Na2LiBO3 (P21/m)
functional: r²SCAN
unit-cell volume: 149.7 Å³
number of formula units Z: 2
volume per atom: 10.69 Å³

cobalt nickel aluminum arsenide (CoNiAlAs) (Pmc2_1)
functional: MACE-MPA-0 (machine-learned potential)
unit-cell volume: 106.7 Å³
number of atoms in the cell: 8

yttrium iridium boride (YIr3B2) (P6/mmm)
functional: r²SCAN
unit-cell volume (6 atoms): 80.22 Å³
volume per atom: 13.37 Å³

Ca6Ni3Pd2Rh intermetallic (Immm)
functional: GGA-PBEsol
unit-cell volume: 471.3 Å³
number of formula units Z: 2
volume per atom: 19.64 Å³

ZrCs2ClBr5 (I4mm)
functional: GGA-PBEsol
unit-cell volume: 618.2 Å³
number of atoms in the cell: 18

SrLaAlSiO6 (F-43m)
functional: r²SCAN
unit-cell volume: 415.2 Å³
number of atoms in the cell: 40

CdAg4Ge2S7 (Cc)
functional: r²SCAN
unit-cell volume: 1269 Å³
number of atoms in the cell: 56

YCrCl6 (R3)
functional: r²SCAN+rVV10
unit-cell volume (hexagonal axes, 24 atoms): 615.1 Å³
volume per atom: 25.63 Å³